Within r2SCAN+rVV10, Zn(OH)F (P63mc) is found to have a ΔE_f of -1.81 eV/atom.
AlAcO3 (Pm-3m) was studied in DFT (r2SCAN), where its ΔE_f equals -3.60 eV/atom.
Cu2CdGeF8 (Cmmm) was studied in r2SCAN+D4, where its ΔE_f equals -2.03 eV/atom.
Within DFT (r2SCAN), ReSiO4 (Cmcm) is found to have a ΔE_f of -2.05 eV/atom.